1. In$_{2}$Ga$_{2}$AlN$_{5}$ (space group #8), Si incorporated on the N sublattice (next to 2 Ga and 2 In), substituted fraction x = 1/25: r2SCAN total spin magnetic moment of the cell 1 Bohr magnetons, largest atomic spin magnetic moment 0.204 Bohr magnetons
2. LaGa (space group #19): r2SCAN number of 4p electrons per gallium atom in filled states 2.1, occupied Ga 4p band center relative to the Fermi level -1.90 eV
3. Hf$_{6}$Al$_{7}$ (space group #166): r2SCAN atomic volume 18.1 Å³/atom
4. CaTl$_{2}$Se$_{2}$O$_{8}$ (space group #166): HISS+SOC computed minimum vertical band gap 5.838 eV, C$_{11}$ 42.62 GPa, C$_{12}$ 38.50 GPa, C$_{13}$ 8.68 GPa, C$_{33}$ 19.33 GPa, C$_{44}$ 3.63 GPa
5. K$_{3}$MoCr$_{2}$H$_{12}$ (space group #12): r2SCAN incompressibility 27 GPa
6. Si$_{5}$C$_{2}$N$_{4}$ (10$\bar{1}$0) (space group #157): r2SCAN (remark: may be polar) surface formation energy 3.19 J m⁻²
7. CuZr in contact with a-SiO$_{2}$: r2SCAN (remark: a learned potential made the glass) effective work function (EWF) 3.770 eV, vacuum work function of the electrode cleaved from the insulator 3.587 eV
8. CdI$_{2}$/WSe$_{2}$ van der Waals heterostructure: HSE06 with r2SCAN's spin-orbit shift computed E$_{g}$(WSe$_{2}$) 1.72 eV, computed E$_{g}$(CdI$_{2}$) 3.12 eV
9. double perovskite La$_{2}$MgIrO$_{6}$ (11$\bar{3}$), top layer O, then 3 O: r2SCAN surface formation energy 1.43 J m⁻²
10. BiMnPa$_{2}$O$_{8}$ (space group #82): HSE06 computed minimum direct band gap 1.92 eV, computed E$_{g}$^SOC 1.87 eV
11. BaCaAl (space group I4mm): r2SCAN principal EFG component V$_{zz}$ at the Ca site 1.36 ×10²¹ V/m², abs(C$_{Q}$) for Ca 1.34 MHz, highest nuclear quadrupole resonance frequency of calcium 0.287 MHz
12. Al$_{0.67}$La$_{0.33}$O$_{0.78}$N$_{0.48}$ glass: r2SCAN+rVV10 (remark: a learned potential made the glass) minimum thermal conductivity at 300 K (Cahill-Pohl model) 1.1 W/(m K), Cahill–Pohl κ$_{min}$ in the high-temperature limit 1.2 W/(m K), longitudinal sound velocity 6.12 km/s, transverse sound velocity v$_{t}$ 3.25 km/s